Al (111) in contact with O-terminated delafossite-structured PtCoO2 (0001) by r2SCAN+rVV10 → interface spacing 1.83 Å
Sn (100) in contact with β-YF3-structured YF3 (111) by r2SCAN+rVV10 → interface spacing 2.50 Å